{"compound": "ErAuO3", "space_group": "P21/m", "method": "r2SCAN meta-GGA", "mean electron mass [electron masses]": 1.10}